{"formula": "Pd3Cu2Ag", "sg": "P4/mmm", "xc": "r²SCAN", "unit cell volume [Å³]": 85.02, "number of formula units Z": 1}
{"formula": "CdGaCl₄ (cadmium gallium chloride)", "sg": "P1̄", "xc": "rev-vdW-DF2", "unit cell volume [Å³]": 324.5, "number of atoms in the cell": 12}